According to r2SCAN+U and PBEsol+U, MnPt3O6 (Cmmm, orthorhombic) has a strongest IR peak position of 621 1/cm, an absolute infrared intensity of the most intense band of 1590 km/mol, a total integrated IR intensity of 4068 km/mol and a max. polar LO freq. of 714 1/cm.
According to DFT-r2SCAN, Zr2Ni6Al (P-3m1, trigonal) has a number of electrons in occupied 4d states per Zr atom of 3.1, an occupied Zr 4d band centre relative to EF of -2.71 eV, a number of electrons in occupied 3d states per Ni atom of 8.9, an occupied Ni 3d band centre relative to EF of -2.15 eV, a number of electrons in occupied 3p states per Al atom of 2.5 and an occupied Al 3p band centre relative to EF of -3.58 eV.
At the r2SCAN+rVV10 level, ZnSbAs (R3m, rhombohedral) shows a ρ of 6.72 g/cc, a decomposition energy (negative if stable) of 284 meV atom⁻¹, an E_coh of 2.36 eV atom⁻¹ and a DOS at EF of 0.313 per eV per atom.
According to DD-RSH-CAM, the Te_Zn defect in CdZnTe2 (Cm, monoclinic) (at (0.49, 0, 0.49), Wyckoff 2a) has a (−/2−) level relative to the valence band maximum of 1.69 eV and a (−/2−) level's depth below the conduction band minimum of 0.57 eV.
According to DFT-r2SCAN, SrHf2Pt2 (I4/mmm, tetragonal) has a main component Vzz of the EFG tensor at Sr of 4.19 ×10²¹ V/m², an asymmetry parameter of the electric field gradient at Sr of 0.00, an abs(CQ) for Sr of 30.9 MHz, a Sr NQR frequency ν_NQR (highest line) of 5.15 MHz and an asymmetry parameter of the electric field gradient at Hf of 0.00.
According to HSE06 + spin-orbit coupling, RhBi2 (P-1) has a relaxation-time-normalized electrical conductivity of the undoped crystal along its most conductive axis at 300 K of 77 ×10¹⁸ per Ω m s, a relaxation-time-normalized electrical conductivity of the undoped crystal along its most conductive axis at 600 K of 79 ×10¹⁸ per Ω m s, a relaxation-time-normalized electrical conductivity of the undoped crystal along its most conductive axis at 900 K of 82 ×10¹⁸ per Ω m s, an electrical conductivity divided by relaxation time (undoped, second-best conducting axis, 300 K) of 29 ×10¹⁸ per Ω m s, an electrical conductivity divided by relaxation time (undoped, second-best conducting axis, 600 K) of 34 ×10¹⁸ per Ω m s and an electrical conductivity divided by relaxation time (undoped, second-best conducting axis, 900 K) of 39 ×10¹⁸ per Ω m s.
According to DFT (LDA), zinc-blende GaN (F-43m) (-1.6% uniaxial strain along [110]) has an electron effective mass m* of 0.17 m₀. As measured, unstrained GaN (zincblende, F-43m) has an electron mass of 0.15 m_e (band edge).
At the DFT-r2SCAN level, SrTe3O8 (P4_2/m, tetragonal) shows a high-frequency edge of the phonon DOS of 749 1/cm, a maximum ωLO(Γ) of 731 1/cm, a mean vibrational frequency of 350 1/cm, a Debye temperature from the mean phonon frequency of 672 K, a largest gap in the vibrational density of states (VDOS) of 6 1/cm and a zero-point energy (ZPE) of 65.1 meV atom⁻¹.
According to DFT-r2SCAN, Er2RuIr3 (P6_3/mmc, hexagonal) has an atomic volume of 17.4 Å³/atom.
At the DFT-r2SCAN level, CuInTiSe3 (P2_1/m, monoclinic) shows a fraction of incident sunlight absorbed by an opaque specimen of 59 %, a fraction of daylight transmitted by a 10-nm-thick film of 31 %, a width of the hyperbolic region of 0.00 eV and a mean ε2 over 800–2500 nm (interband only, no Drude term) of 7.7.
According to r2SCAN + spin-orbit coupling, mobile electrons in cubic aluminum phosphide has a Seebeck coefficient at 300 K and a carrier concentration of 1e+18 cm⁻³ of -458 μV K⁻¹, a Seebeck coefficient at 300 K and a carrier concentration of 1e+19 cm⁻³ of -264 μV K⁻¹, a Seebeck coefficient at 300 K and a carrier concentration of 1e+20 cm⁻³ of -100 μV K⁻¹ and a Seebeck coefficient at 300 K and a carrier concentration of 1e+21 cm⁻³ of -28 μV K⁻¹.
At the MACE-MPA-0 (machine-learned potential) level, KRb3Pd2H4 (Amm2, orthorhombic) (remark: without LO-TO splitting) shows a highest Γ-point phonon frequency of 1688 1/cm.
At the r2SCAN with HSE06 band edges level, Mg on Ca's site in CaSeO4 (I41/a) (remark: further charges may be stable) shows a (+/0) level relative to the valence band maximum of 1.02 eV and a donor ionization energy (+/0) of 4.75 eV.
According to r2SCAN+rVV10, amorphous Si95Ba5 oxynitride with 19% N (remark: a learned potential made the glass) has a harmonic heat capacity at 500 K of 0.883 J g⁻¹ K⁻¹ and a harmonic heat capacity at 600 K of 0.943 J g⁻¹ K⁻¹.
At the r2SCAN+rVV10 level, Cu(SCN)2 (copper(II) thiocyanate) (P-1, triclinic) shows a magnetization M of 0.00 μB per atom.
At the DFT-r2SCAN level, Ca2Pd3Ge (R-3m, rhombohedral) shows a B0 of 99 GPa.